Computed values

r2SCAN+rVV10 predicts that caesium carbonate (P21/c, no. 14) has a total spin moment of 0.00 μB/formula unit.
r2SCAN predicts that CaFeAl3 (Pm-3m, no. 221) has a total spin moment of 0.98 μB/formula unit.
PBE predicts that Cs2LiMnCl6 (P42/mnm, no. 136) has a total spin moment of 4.0 μB/formula unit.
r2SCAN predicts that TiVC2 (I41/amd, no. 141) has a total spin moment of 0.00 μB/formula unit.
r2SCAN gives Mg4CrRh5 (P4/mmm) a total spin moment of 0.00 μB/formula unit.
r2SCAN gives Hf2SnC MAX phase (P63/mmc) a total spin moment of 0.00 μB/formula unit.
vdW-DF3-opt2 gives HgPO2F2 (P-1, no. 2) a total spin moment of 0.00 μB/formula unit.
r2SCAN+rVV10 gives BaAs2S4 (P21/c, no. 14) a total spin moment of 0.00 μB/formula unit.
r2SCAN+rVV10 gives cesium diiodobromide (R3m, no. 160) a total spin moment of 0.00 μB/formula unit.
PBE predicts that Na2CrCl4 (Pbam) has a total spin moment of 4.00 μB/formula unit.
LDA predicts that manganese(II) metasilicate (Pmma, no. 51) (remark: not the ground state) has a total spin moment of 4.99 μB/formula unit.
r2SCAN+rVV10 predicts that Pt7Au3Se20 (P2/m, no. 10) has a total spin moment of 0.00 μB/formula unit.
r2SCAN+rVV10 gives MgAl2SnAs4 (I-4) a total spin moment of 0.00 μB/formula unit.
r2SCAN+rVV10 gives LiLa(CO3)2 (C2/c, no. 15) a total spin moment of 0.00 μB/formula unit.
r2SCAN predicts that Na2BrCl3 (R-3m, no. 166) has a total spin moment of 0.00 μB/formula unit.
r2SCAN gives Zn3CoN (P4/mmm, no. 123) (remark: another spin order may be lower) a total spin moment of 0.89 μB/formula unit.